Calculated properties

## BiCuSe (space group Pmn21)
r2SCAN meta-GGA results
unit cell volume: 134.8 Å³
number of formula units Z: 2